DFT results

[r2SCAN] Zn5Pd6V (Cmmm, #65): mean atomic volume = 14.1 Å³/atom
[PBEsol] TiSSe (I212121), +1% uniaxial strain along [010]: d_max from Ti to its first coordination shell = 2.387 angstrom, average transverse strain = -0.160 %
[HSE06] CuAu-I ordered In0.5Ga0.5As (P-4m2, #115), hydrogen–hydrogen defect pair (H_i–H_i), modeled as an ordered alloy: E_bind (energy cost of separating the pair) for H_i^{+1} + H_i^{+1} + 2 e⁻ ⇌ (H_i–H_i)^{0} = 1.42 eV
[r2SCAN+rVV10] Fm-3m Ni(100) on I41md NbP(001): work of separation (WoS) = 4.97 J m⁻²
[r2SCAN] monoclinic HfO2 (P21/c, #14), lanthanum–scandium defect pair (La_Hf–Sc_Hf) (remark: the host may rearrange around La_Hf–Sc_Hf(0)): charge-state transition level (0/-2) referenced to the VBM = 0.55 eV
[r2SCAN] ScInAs2O8 (I-4m2, #119), 600 K: ω at 50% κph accumulation = 80 cm^-1, ω at 90% κph accumulation = 235 cm^-1
[SCAN] PbGe4C (P3m1): mean atomic volume = 20.3 Å³/atom
[r2SCAN] CsIrPbH6 (P3m1): Cs 5p orbital occupancy per atom = 6.0, DOS-weighted average of E − E_VBM over occupied Cs 5p states = -7.94 eV, Ir 5d orbital occupancy per atom = 8.0, DOS-weighted average of E − E_VBM over occupied Ir 5d states = -2.11 eV, Pb 6s orbital occupancy per atom = 1.9, DOS-weighted average of E − E_VBM over occupied Pb 6s states = -6.61 eV
[r2SCAN+rVV10] (100) AgCa4AsSe2 surface (I4/mmm, #139): surface ionization potential (IP) = 4.25 eV
[PET-OMat-S (machine-learned potential)] ZnCo3 (R-3m, #166): modulus of rigidity (Hill average) = 67.00 GPa, VRH-averaged elastic modulus E = 174.8 GPa, C11 = 272.6 GPa, C12 = 104.0 GPa, C13 = 78.35 GPa, C33 = 277.9 GPa
[r2SCAN+U] NiFe2P3O12 (R-3c, #167): plasma energy ħω_p = 1.05 eV, Fermi-surface rms average of vF = 1.06 ×10⁵ m/s, product of resistivity and mean free path = 50.8 ×10⁻¹⁶ Ω m², ħω_p,min = 0.91 eV, maximum plasma frequency = 1.12 eV, ρ × λ (best axis) = 46.3 ×10⁻¹⁶ Ω m²
[DD-r2SCANH] AlAgTe2 (I-42d, #122), P = 3 GPa: theoretical band-gap energy = 2.52 eV; vs expt.: AlAgTe2 (chalcopyrite, I-42d) at ambient pressure: band gap 2.35 eV